Computed values

With r²SCAN+rVV10, we obtain for rubidium rhenium bromide (Rb2ReBr6) (P-3m1) a unit cell volume (Z = 1) of 282.7 Å³.

Calculations on ZnBeSi2As4 (I-4) with r²SCAN+rVV10 yield a unit cell volume of 319.9 Å³, a number of formula units Z of 2 and a volume per atom of 20.00 Å³.

Calculations on intermetallic ZrWIr6 (P-6m2) with HSE06 hybrid DFT yield a volume of the unit cell of 117.9 Å³ and a number of atoms in the cell of 8.

With r²SCAN+rVV10, we obtain for intermetallic PtPb2 (I4/mcm) a cell volume V of 280.6 Å³ and a number of atoms in the cell of 12.

With PET-OMat-S (machine-learned potential), we obtain for NdOCl (neodymium oxychloride) (P4/nmm) a conventional cell volume (Z = 2) of 113.2 Å³.

Calculations on La2CoAuC (P4/mmm) with r2SCAN meta-GGA yield a volume of the unit cell (5 atoms) of 105.9 Å³.

Calculations on cadmium mercury zinc sulfide (CdHg2Zn3S6) (Cm) with DFT (PBE) yield a unit cell volume of 558.8 Å³ and a number of formula units Z of 2.

With r2SCAN meta-GGA, we obtain for Fe2Co5Ni (I4/mmm) a conventional cell volume of 176.0 Å³ and a number of atoms in the cell of 16.

With DFT-LDA, we obtain for RbAuSeS2 (C2/c) a volume of the unit cell (Z = 4) of 497.4 Å³ and a volume per atom of 24.87 Å³.

With PET-OMat-S+D3(BJ) (machine-learned potential), we obtain for ScInSe2Te (R3m) a conventional cell volume (hexagonal axes) of 388.0 Å³ and a number of formula units Z of 3.

Calculations on cesium zinc tin telluride (Cs2Zn2SnTe4) (C2/m) with r²SCAN+SOC yield a cell volume V (Z = 2) of 656.3 Å³.

With SevenNet-l3i5 (machine-learned potential), we obtain for lanthanum gold telluride (LaAuTe2) (Pnnm) (remark: doubtful: it relaxed to a cell whose proportions differ from the given one's by over 8%) a unit-cell volume of 286.1 Å³ and a number of formula units Z of 2.

With r²SCAN+U, we obtain for sodium vanadium fluoride (Na5V3F14) (Cccm) a unit cell volume of 1099 Å³ and a number of formula units Z of 4.

Calculations on sodium calcium copper silicide (NaCa2Cu2Si2) (Immm) with r2SCAN meta-GGA yield a unit-cell volume (Z = 2) of 318.6 Å³ and a volume per atom of 22.76 Å³.

Calculations on thallium mercury tin telluride (Tl2HgSnTe4) (I-42m) with HSE06 hybrid DFT yield a volume of the conventional unit cell of 542.2 Å³ and a number of formula units Z of 2.

Calculations on Cd3NSb (Pmmm) with DFT (PBE) yield a volume of the unit cell of 111.3 Å³ and a number of atoms in the cell of 5.

Calculations on zinc indium oxide (Zn2In2O5) (R3m) with DFT-LDA yield a cell volume V (hexagonal axes, 27 atoms) of 341.5 Å³.

With r2SCAN meta-GGA, we obtain for Ti4VCo2B12 (Immm) a cell volume (38 atoms) of 311.6 Å³ and a volume per atom of 8.200 Å³.

With MS-PBEl, we obtain for titanium chromium boride (TiCrB4) (P6/mmm) a cell volume of 96.16 Å³ and a number of atoms in the cell of 12.

With DFT (PBEsol), we obtain for VCoGe (I4mm) a cell volume of 72.39 Å³ and a number of atoms in the cell of 6.

Calculations on intermetallic BaPt2Al (Pmmn) with r2SCAN meta-GGA yield a conventional cell volume (8 atoms) of 189.9 Å³ and a volume per atom of 23.74 Å³.

With r²SCAN+rVV10, we obtain for BaSrNH (R-3m) a volume of the unit cell (hexagonal axes) of 513.6 Å³ and a number of formula units Z of 6.

With r2SCAN meta-GGA, we obtain for K4RuO4 (C2/m) a unit-cell volume (18 atoms) of 337.5 Å³.

Calculations on calcium uranium nitride (Ca3UN4) (I4/mmm) with r2SCAN meta-GGA yield a unit cell volume (16 atoms) of 235.5 Å³.